Calculated properties

| compound | space group | system | method | remark | result | experimental value |
|---|---|---|---|---|---|---|
| Zn3(VO)2(PO4)4 | #42 | - | r2SCAN | - | electron effective mass 3.30 m0 | - |
| RbCdYBr5Cl | #1 | ε_[001] = +2%, uniaxial | r2SCAN | - | calculated energy band gap 4.00 eV | - |
| calcite-type InBO3 | - | point defect N_O | HSE06 | - | acceptor ionization energy (−/0) 2.81 eV; (−/0) charge transition level below the CBM 1.90 eV | - |
| tokyoite (Ba2MnV2O8(OH)) | - | - | r2SCAN with spin–orbit coupling | - | spin-only saturation magnetization μ₀M_s 0.23 T | - |
| AlB2 | #191 | - | r2SCAN | - | DOS near EF (about ±0.4 eV) 0.117 states/eV per atom; Drude ħω_p (rms average over x, y and z) 9.149 eV; in-plane Drude plasma frequency 8.387 eV; free-carrier plasma energy in the c direction 10.51 eV; orientation-averaged ρλ product 9.233 10⁻¹⁶ Ω m²; in-plane ρλ product 11.31 10⁻¹⁶ Ω m² | - |
| amorphous O66.67Si33.33 | - | point defect Au_Si | HSE06 | this method failed its lab check; a learned potential made the glass; HSE06 spreads holes too much in silica | standard deviation over sites of the 0/-1 transition level above the valence band edge 0.15 eV; standard deviation over sites of the -1/-2 transition level above the valence band edge 0.52 eV | - |
| ordered Na0.75Li0.25At | #65 | - | r2SCAN+rVV10 shifted to the HSE06 gap | - | n∞ 2.03; optical permittivity ε_opt 4.10; RI at 589 nm 2.11; long-wavelength refractive-index anisotropy 0.000; birefringence at a wavelength of 589 nm 0.001; Abbe number 17 | - |
| Rh2Pt6Zn | #136 | - | r2SCAN | - | bare conduction-electron plasma energy Ep 5.16 eV; Q_LSP (−ε′/ε″) at 633 nm 0.75; absorptance averaged over the solar spectrum in the opaque limit 23 %; visible transmittance T_vis at a film thickness of 10 nm 16 %; width of the hyperbolic region 0.00 eV; average interband ε₂ between 800 and 2500 nm 67 | - |
| Li2Tl2MgF6 | #166 | - | r2SCAN | - | mean atomic volume 14.3 Å³/atom | - |
| Pt8Cu2In | #12 | - | r2SCAN | - | EFG tensor eigenvalue Vzz for Cu 1.08 ×10²¹ V/m²; ηQ(Cu) 0.97; magnitude of the Cu quadrupole coupling constant 5.76 MHz; position of the highest-frequency peak in the copper NQR spectrum 3.30 MHz; EFG tensor eigenvalue Vzz for In 3.26 ×10²¹ V/m²; ηQ(In) 0.19 | - |
| GeIBr | P3m1 | 1 + 1 superlattice | LDA+SOC | - | calculated energy band gap 1.80 eV | - |
| YAgS2 | #113 | (001) facet, 12.2 Å thin film | PBEsol | - | surface energy 0.57 J/m2 | - |
| chalcopyrite CuBSe2 | - | - | PBEsol | - | optical absorption threshold at 10 per micron 2.436 eV; reflectance (589 nm) 35.02 %; RI at 589 nm 3.898; Im(ñ) at 589 nm 0.067; RI at 193 nm 2.593; Im(ñ) at 193 nm 2.114 | - |
| Ca2FeWO6 | #1 | - | r2SCAN+U | - | stiffness matrix element C24 7.8 GPa; stiffness matrix element C25 5.8 GPa; stiffness matrix element C26 -7.1 GPa; stiffness matrix element C34 -7.8 GPa; stiffness matrix element C35 15.0 GPa; stiffness matrix element C36 -9.6 GPa | - |
| GaGeV8S16 | #115 | - | r2SCAN | - | average partial charge on gallium by Bader partitioning 1.31 e; average partial charge on germanium by Bader partitioning 1.37 e; average partial charge on vanadium by Bader partitioning 1.49 e; average partial charge on sulfur by Bader partitioning -0.91 e | - |
| MnCo4Ge6 | #121 | - | PBEsol | - | current-weighted electron mean free path at 300 K 5.4 nm; spin polarisation of the current towards the majority spin 48 % | - |
| ordered W0.75Mo0.25Se0.5S1.5 | #187 | - | r2SCAN and r2SCAN+rVV10 | signs depend on the cell's orientation | lattice-mediated part of the Pockels coefficient r22 0.02 pm/V | - |
| GdSnAl3 | #107 | same cell size and shape as GdGaAl3 | r2SCAN | - | DOS near EF (about ±0.2 eV) 0.399 states/eV per atom; spin polarization ratio near the Fermi energy 17.50 %; largest atomic spin magnetic moment 7.170 μB | - |
| RhAs2 | #14 | neutral point defect V_Rh, rhodium chemical potential at its upper limit | r2SCAN | - | defect formation energy (no ionic relaxation) 4.66 eV | - |
| YPt4Ga2Al | #166 | - | r2SCAN | - | EFG tensor eigenvalue Vzz for Y -0.41 ×10²¹ V/m²; ηQ(Y) 0.00; EFG tensor eigenvalue Vzz for Ga 10.0 ×10²¹ V/m²; ηQ(Ga) 0.00; magnitude of the Ga quadrupole coupling constant 41.4 MHz; position of the highest-frequency peak in the gallium NQR spectrum 20.7 MHz | - |
| Ge4Si5O18 | #15 | - | G0W0 with spin-orbit coupling | - | calculated energy band gap 7.63 eV | - |
| In4Ga2PAs5 | #6 | neutral point defect V_As (site 3 of 5), 24-atom simulation cell | PBEsol | doubtful | total magnetization of the cell 0.405 μB; largest atomic spin magnetic moment 0.042 μB | - |
| Ca2TiRh3 | R-3m | - | r2SCAN | - | DOS near EF (about ±0.2 eV) 0.732 states/eV per atom | - |
| r-BN | R3m | +1.5% biaxial strain in the (0001) plane, other dimensions held | HSE06+BSE | - | binding energy E_bind of the lowest momentum-direct exciton 0.822 eV; E_opt (first bright exciton) 5.091 eV; refractive index n at 589 nm with electron-hole interaction 2.225 | unstrained BN (hBN, P63/mmc): exciton binding energy 149 meV, or 0.149 eV (single crystal, optical absorption and cathodoluminescence); unstrained BN (phase not stated): refractive index 2.1 |